Calculated properties

* ZnBeC2N4 [C222]: HSE06 hybrid DFT magnetic moment 0.0 μB/atom
* CrP2O6 [I4122]: DFT (PBE) density 1.32 g/cm³, energy above competing phases 67 meV/atom, cohesive energy 5.27 eV/atom
* Mn2Se2S [C2/m]: r2SCAN meta-GGA density 4.90 g/cm³, energy above competing phases 49 meV/atom, cohesive energy 3.70 eV/atom, states at Fermi level 0.29 per eV per atom
* calcium gold telluride (Ca5Au2Te2) [R-3m]: r²SCAN+rVV10 formation energy -1.1 eV/atom
* CrMg2O4Br2 [Amm2]: DFT (PBE) formation energy -1.9 eV/atom
* LaAu intermetallic [Cmcm]: r2SCAN meta-GGA magnetic moment 0.0 μB/atom
* chromium bromide (CrBr3), sheet: DFT (PBEsol) largest spin moment on one atom 2.742 μB
* fcc La [Fm-3m], +1% biaxial strain in the (001) plane: WC density of states within about 0.2 eV of the Fermi level 1.799 states/eV per atom, mean Fermi velocity 4.585 10⁵ m/s